[r²SCAN+rVV10] NdDyH2I4 in P-6m2, hexagonal: mh (∥ ab) = 1.5 mₑ, hole effective mass along c = 1.8 mₑ
[r2SCAN] niocalite (Ca7NbSi4O17F): valence-band hole effective mass at an angle of 4° to a = 2.1 mₑ, hole eff. mass (4° from ab-plane normal) = 27 mₑ
[r²SCAN+rVV10] NaCa2LaSe4 in P2/m: hole mass mh at 14 degrees from [101] = 0.66 mₑ, hole mass mh at 13 degrees from [10−1] = 1.5 mₑ, mh* (∥ b) = 1.8 mₑ
[r²SCAN+U] MgMnGa2O6 in R3: mh (∥ ab) = 8.6 mₑ, hole effective mass along c = 7.9 mₑ
[r²SCAN+rVV10] CaMg(HAsO4)2·2H2O in P-1, triclinic: hole mass mh at 6 degrees from [110] = 8.3 mₑ, hole mass mh at 4 degrees from [1−10] = 13 mₑ
[r²SCAN+rVV10] AgScTe2 in P-4m2, tetragonal: mh (∥ ab) = 0.99 mₑ, hole effective mass along c = 1.4 mₑ
[r2SCAN] CaAl2Sb2O7 in R32, rhombohedral: mh (∥ ab) = 4.5 mₑ, hole effective mass along c = 1.2 mₑ
[r²SCAN+rVV10] RbLi2VSe4 in I-42m, tetragonal: mh (∥ ab) = 1.7 mₑ, hole effective mass along c = 1.1 mₑ
[r²SCAN+U] CsNiFeF6 in Imma, orthorhombic: hole effective mass along a = 1.1 mₑ, mh* (∥ b) = 19 mₑ, hole effective mass along c = 48 mₑ
[r²SCAN+rVV10] VS2 in P-6m2, hexagonal: mh (∥ ab) = 2.5 mₑ, hole effective mass along c = 0.82 mₑ
[r²SCAN+rVV10] CH2N5Rb in Pnma, orthorhombic: hole effective mass along a = 8.5 mₑ, hole effective mass along c = 15 mₑ, mh* (∥ b) = 18 mₑ
[r²SCAN+U] TiV3(PO4)6 in R3, rhombohedral: hole effective mass along c = 42 mₑ